Computed values

Within DFT-r2SCAN, LaNbSi [P4/nmm, No. 129] is found to have a net moment of 0.00 μB per formula unit.
Within r2SCAN+U, Fe3O4 [P2/m, No. 10] is found to have a net moment of 0.00 μB per formula unit.
Within DFT-PBE, Fe2CoNi [P4/mmm, No. 123] is found to have a net moment of 7.60 μB per formula unit.
SrAlSi3 [I4mm] was studied in DFT-r2SCAN, where its net moment equals 0.00 μB per formula unit.
Within DFT-r2SCAN, Zr6PdGa [Pm-3, No. 200] is found to have a net moment of 0.4 μB per formula unit.
BaSrMn4O8 [P-31m, No. 162] was studied in DFT (LDA) (remark: another spin order may be lower), where its net moment equals 16.00 μB per formula unit.
Within r2SCAN+rVV10, Cu5GaO3S [I4/mmm, No. 139] is found to have a net moment of 0.00 μB per formula unit.
Mg2Sn3O8 [P63mc] was studied in DFT-r2SCAN, where its net moment equals 0.00 μB per formula unit.
Within r2SCAN+rVV10, Rb2Zn3O4 [Iba2] is found to have a net moment of 0.00 μB per formula unit.
CsHg2Br5 [Pmmn, No. 59] was studied in r2SCAN+rVV10, where its net moment equals 0.00 μB per formula unit.
CoPtNi2 [I4/mmm, No. 139] was studied in DFT-HSE06, where its net moment equals 4.15 μB per formula unit.
Zn2Ga [I4/mmm, No. 139] was studied in r2SCAN+rVV10, where its net moment equals 0.00 μB per formula unit.
Within DFT-r2SCAN, Ho2Nb3Si4 [P2_1/c, No. 14] (remark: 4f moments left out) is found to have a net moment of 0.00 μB per formula unit.
Within DFT-r2SCAN, TmCrO4 [I41/amd] (remark: 4f moments left out) is found to have a net moment of 1.00 μB per formula unit.
Within r2SCAN+rVV10, La3Sn4 [Cmcm] is found to have a net moment of 0.00 μB per formula unit.
ScNbSi [P4/nmm, No. 129] was studied in DFT-r2SCAN, where its net moment equals 0.59 μB per formula unit.